Calculations on HfMoSn (I4/mmm) with rev-vdW-DF2 yield a V/N of 21 Å^3/atom.

Calculations on Ga4N3P (P3m1) with PET-MAD-S 1.6 (machine-learned potential) yield a V/N of 13 Å^3/atom.